We ran PBEsol on trigonal Co₂Fe₃Pd (No. 164) and found that its unit cell volume (6 atoms) is 71.66 Å³ and its volume per atom is 11.94 Å³.
When WAl4 (I4/m) is calculated with PBEsol, the unit cell volume is 151.1 Å³, the number of formula units Z is 2 and the volume per atom is 15.11 Å³.
We ran r²SCAN+rVV10 on tetragonal CaCs₂O₇Ta₂ (No. 139) and found that its volume of the conventional unit cell (Z = 2) is 376.3 Å³ and its volume per atom is 15.68 Å³.
When Ba2Ca2LaFe5O13 (Ima2) is calculated with r²SCAN+U, the unit cell volume (92 atoms) is 1213 Å³.
We ran PBE on trigonal AlAs₆Ga₄In (No. 156) and found that its unit cell volume is 296.4 Å³, its number of formula units Z is 1 and its volume per atom is 24.70 Å³.
We ran SevenNet-l3i5+D3(BJ) (machine-learned potential) on orthorhombic PdRb₂Se₂ (No. 71) and found that its cell volume is 289.2 Å³ and its number of formula units Z is 2.
When orthorhombic CuRbS₂ (No. 63) is calculated with r2SCAN, the unit cell volume (Z = 4) is 492.8 Å³.
We ran r²SCAN+U on monoclinic FeO₂ (No. 12) and found that its cell volume is 69.36 Å³ and its number of formula units Z is 2.
We ran r2SCAN on monoclinic Au₆Pd₃Ti₂ (No. 12) and found that its cell volume (Z = 2) is 357.1 Å³.
We ran r2SCAN on rhombohedral Al₂Te₆Zn₃ (No. 146) and found that its conventional cell volume (hexagonal axes, Z = 3) is 1003 Å³.
When tetragonal NiRuV₂ (No. 123) is calculated with r2SCAN, the volume of the unit cell (4 atoms) is 50.36 Å³ and the volume per atom is 12.59 Å³.
We ran HSE06 on BeNi3O4 (R3m) and found that its unit cell volume (hexagonal axes) is 211.2 Å³ and its number of formula units Z is 3.